Calculated properties

monoclinic Sc2TiCo2 [C2/c] / r²SCAN / energy above hull: 120 meV/atom / cohesive energy: 4.62 eV/atom / states at Fermi level: 0.88 per eV per atom / unenhanced Sommerfeld coefficient: 10.30 mJ/(mol K²) / density: 5.15 g/cm³
trigonal Mo2VSe2Te4 [P3m1], (0001) in-plane biaxial strain of -1% / PBEsol+DMFT / electronic heat capacity coefficient γ: 20.772 mJ/(mol K²)